When ZnYGe [#194] is calculated with r2SCAN meta-GGA, the nearest-neighbour Zn–Ge distance is 2.39 Å and the nearest-neighbour Y–Ge distance is 3.14 Å.
When MgCs<sub>3</sub>Br<sub>5</sub> [#140] is calculated with r²SCAN+rVV10, the nearest-neighbour Mg–Br distance is 2.48 Å and the nearest-neighbour Cs–Br distance is 3.54 Å.
When W<sub>2</sub>GaNaO<sub>8</sub> [#13] is calculated with r2SCAN meta-GGA, the nearest-neighbour W–O distance is 1.72 Å, the nearest-neighbour Ga–O distance is 1.91 Å and the nearest-neighbour Na–O distance is 2.33 Å.
We ran r2SCAN meta-GGA on Au<sub>2</sub>Mg<sub>3</sub>Sc [#26] and found that its nearest-neighbour Mg–Au distance is 2.70 Å and its nearest-neighbour Sc–Au distance is 2.86 Å.
When Ga<sub>4</sub>Ni<sub>9</sub>Mn<sub>3</sub> [#221] is calculated with r2SCAN meta-GGA, the shortest Ni–Ni distance is 2.44 Å, the nearest-neighbour Ni–Ga distance is 2.47 Å and the nearest-neighbour Mn–Ni distance is 2.50 Å.
We ran r2SCAN meta-GGA on Zn<sub>2</sub>Rh<sub>5</sub>NiB<sub>2</sub> [#127] and found that its nearest-neighbour Rh–B distance is 2.11 Å, its nearest-neighbour Ni–Rh distance is 2.51 Å and its nearest-neighbour Zn–B distance is 2.55 Å.
We ran r2SCAN meta-GGA on Ni<sub>2</sub>Zr [#63] and found that its shortest Ni–Ni distance is 2.46 Å and its nearest-neighbour Zr–Ni distance is 2.57 Å.
When Sn<sub>3</sub>Mg<sub>6</sub>Ca<sub>2</sub> [#189] is calculated with r2SCAN meta-GGA, the nearest-neighbour Mg–Sn distance is 2.81 Å and the nearest-neighbour Ca–Sn distance is 3.54 Å.